Calculated properties

We ran DD-RSH-CAM on gallium on the arsenic site (Ga(As)) in orthorhombic Ga2Al2As2O9 (#55) (remark: further charges may be stable) and found that its transition level above valence band (0/-1) is 4.51 eV, its transition level below conduction band (0/-1) is 1.81 eV, its transition level above valence band (-1/-2) is 5.37 eV and its transition level below conduction band (-1/-2) is 0.95 eV.
When interstitial fluorine (F(i)) in Al–N–O glass (42.9 at.% Al, 14.3 at.% N and 42.9 at.% O) (mean of the individual site values) is calculated with r2SCAN (remark: the same calculation in HSE06 failed its lab check in oxides; a learned potential made the glass), the transition level above valence band (0/-1) is 0.81 eV.
When interstitial H in ZnSc2S4 (Fd-3m) is calculated with HSE06, the transition level above valence band (+1/0) is 1.55 eV and the transition level below conduction band (+1/0) is 0.02 eV.
We ran r2SCAN+rVV10 with HSE06 band edges on arsenic-site selenium (Se(As)) in monoclinic K3Al2As3 (#11) (at (0.67, 0.25, 0.26) on a 2e lattice site) and found that its transition level above valence band (+1/-1) is 1.64 eV and its transition level below conduction band (+1/-1) is 0.45 eV.
We ran DD-RSH-CAM on interstitial Mo in cubic Sc2O3 (Ia-3) (remark: further charges may be stable) and found that its transition level above valence band (+3/+2) is 3.86 eV, its transition level below conduction band (+3/+2) is 3.42 eV, its transition level above valence band (+2/+1) is 4.01 eV, its transition level below conduction band (+2/+1) is 3.28 eV, its transition level above valence band (+1/0) is 5.34 eV and its transition level below conduction band (+1/0) is 1.94 eV.
We ran r2SCAN with HSE06 band edges on interstitial Hf in HfSiO4 (I41/amd) and found that its transition level above valence band (+4/+3) is 3.17 eV, its transition level below conduction band (+4/+3) is 4.08 eV, its transition level above valence band (+3/+2) is 4.28 eV, its transition level below conduction band (+3/+2) is 2.96 eV, its transition level above valence band (+2/+1) is 5.14 eV and its transition level below conduction band (+2/+1) is 2.10 eV.
We ran HSE06 on Bi vacancy in BiTa3O9 (P21/m) (remark: By its imaginary polar vibration the perfect crystal would distort at 0 K, and these numbers are for the undistorted form) and found that its transition level above valence band (+1/-3) is 0.95 eV and its transition level below conduction band (+1/-3) is 3.30 eV.
When a substitutional silver atom (Ag(Si)) in silicon is calculated with HSE06 (remark: at or just beyond a band edge in HSE06), the transition level above valence band (+2/+1) is -0.08 eV and the transition level below conduction band (+2/+1) is 1.22 eV.